When Ba2ZrRuO6 (space group C2/m) is calculated with revTPSS (remark: another spin order may be lower), the total spin moment per formula unit is 2.03 μB.
We ran DFT-PBEsol on Hf2ZrMoO8 (space group Pmm2) (remark: another spin order may be lower) and found that its net magnetic moment is 2.01 μB per formula unit.